Ba3Au2Al3 (Cmcm) by DFT (r2SCAN) => ε_2 at 0.5 eV excluding the intraband (Drude) term 60, ε_2 at 0.75 eV excluding the intraband (Drude) term 40, ε_2 at 1 eV excluding the intraband (Drude) term 28, ε_2 at 1.25 eV excluding the intraband (Drude) term 19, ε_2 at 1.5 eV excluding the intraband (Drude) term 14, ε_2 at 2 eV excluding the intraband (Drude) term 10
CsCuO2 (Cmcm), at 300 K by DFT (r2SCAN) => third- to second-order force ratio F_3/F_2 in percent at classical thermal displacements 17, percent of heat-carrying phonon scattering due to four-phonon processes 18, tunnelling contribution as a percentage of thermal conductivity 6
zircon-type HfSiO₄, silicon monovacancy next to an oxygen monovacancy (VSi–VO) by hybrid DFT (HSE06) (remark: the host may rearrange around v_O–v_Si(+1); v_O–v_Si can rearrange into a lower defect) => (−2/+1) thermodynamic transition level above the valence band edge 2.54 eV, (−2/+1) thermodynamic transition level below the conduction band edge 4.70 eV
skutterudite-type NiSb₃ by DFT (r2SCAN) => bulk modulus B_0 80 GPa
Sc₂RuAuC (P4/mmm) by DFT (r2SCAN) (remark: metallic, and in good metals electrons carry most of the heat) => Pugh's ratio B/G 2.11, longitudinal sound velocity 5.38 km/s, S-wave velocity V_S 2.90 km/s, Debye velocity 3.24 km/s, Debye characteristic temperature 383 K, amorphous limit of the lattice thermal conductivity 0.98 W/m·K
Rh2Ge on ZnO(000-1) by r²SCAN with HSE06 band edges (remark: this method failed its lab check) => n-type Schottky barrier 0.04 eV, p-type Schottky barrier 2.46 eV
(10-10)-oriented Al₃AsSb₂ surface (P6₃mc), thickness t = 7.3 Å by rSCAN (remark: doubtful: it includes the strain energy of another functional's geometry) => surface energy σ 0.6 J/m²
Cr₃Al₄ (I4/mmm) by AM05 => density of states within about 0.2 eV of the Fermi energy 0.498 states/eV per atom, spin polarization near the Fermi level -14.56 %, maximum local spin moment 1.920 Bohr magnetons
Ge3Bi2S6 (Cm), As substituting for S (site 3 of 6), 1 in 18 by PET-OMat-S (machine-learned potential) (remark: doubtful: it includes the strain energy of another functional's geometry) => substitutional energy 0.3 eV
GeSiTe₃ (P-31m), 300 K by r²SCAN+rVV10 => median heat-carrier speed in the most thermally conductive direction 1.4 km/s, τ_median of heat carriers along the axis of largest κ 14 ps
Pd₃Al (P4/mbm) by DFT (r2SCAN) => volume per atom 15 Å³ per atom
Sr₂In₂O₅ (I-42m) by r²SCAN+D4 => frequency of the lowest Γ-point optical mode (negative values denote imaginary frequencies) 129.7 cm⁻¹, average ε_∞ 3.892, orientationally averaged refractive index in the long-wavelength limit 1.973, refractive index difference n_e − n_o 0.036
Na3VTe4 (R3m), at 1.5 GPa by hybrid DFT (HSE06) => volume per atom 29 Å³ per atom
Nb₂Ir₂In (P4/mbm) by DFT (r2SCAN) => Nb-4d N(E_F) per eV per Nb atom 0.67, Ir-5d N(E_F) per eV per Ir atom 0.29, In-5s N(E_F) per eV per In atom 0.068, In-5p N(E_F) per eV per In atom 0.26
MgNi2In4 (R-3m) by DFT (r2SCAN) => Mg-site V_zz -2.95 ×10²¹ V/m², magnesium electric field gradient (EFG) asymmetry parameter 0.00, modulus of the magnesium nuclear quadrupole coupling e²Qq/h 14.2 MHz, maximum magnesium nuclear quadrupole resonance (NQR) frequency 4.26 MHz
CsYHgSe₃ (Cmcm) by SCAN => formation energy from the elements -1.4 eV per atom
Ru7RhB16 (Imm2), (110) surface by DFT (r2SCAN) => surface energy σ 1.9 J/m²
Cu₂HPS₄ (P1) by DFT-PBEsol => G_H 29.08 GPa, isotropic Young's modulus in the Voigt–Reuss–Hill (VRH) scheme 73.40 GPa, frequency of the highest optical mode at Γ in the computed cell 2190 cm⁻¹, Poisson's ratio from the Hill-averaged bulk and shear moduli 0.262, longitudinal sound velocity v_l (polycrystalline) 4.960 km/s, polycrystalline shear wave velocity 2.817 km/s
CuInW2O8 (C2/c), Cu vacancy, in the growth that favours it most by r²SCAN with HSE06 band edges => defect formation energy of the 0 charge state for E_F at the valence band edge 0.47 eV, defect formation energy of the -1 charge state for E_F at the valence band edge 0.56 eV
AgAlS₂ (101) on WSe₂ (0001) by r²SCAN+rVV10 => work of separation (WoS) 0.300 J/m², shortest nearest-neighbor distance across the interface 2.90 Å, dipole potential step across the interface 0.428 eV
Cs₂NaVSe₄ (P2₁/m) by r²SCAN+rVV10 => hull distance 0.0 meV atom⁻¹, cohesive energy per atom 3.56 eV per atom, ρ_calc 4.07 g/cm³
Ba3SSe2 (Immm) by DFT (r2SCAN) => volume per atom 36 Å³ per atom
Mg₆Pt₂Au (P-3m1) by DFT (r2SCAN) => unscreened free-electron (Drude) plasma energy 5.90 eV, minimum Drude plasma frequency over polarization directions 4.58 eV, first (lowest) plasmon energy 12.54 eV, negative of the ratio of the real to the imaginary part of the permittivity at 633 nm 1.1, solar absorptance α_s (opaque) 26 %, T_vis of a 10 nm film 30 %
Sc₃AlO (Pm-3m) by DFT-PBEsol => frequency of the lowest Γ-point optical mode (negative values denote imaginary frequencies) 231.7 cm⁻¹, electron-phonon coupling strength λ 0.334, average distance an electron travels between collisions at 300 K 5.286 nm